First-principles data

Calculations on Al₂CTe (R3m) with GGA-PBE yield a volume of the conventional unit cell (hexagonal axes, 12 atoms) of 235.3 Å³.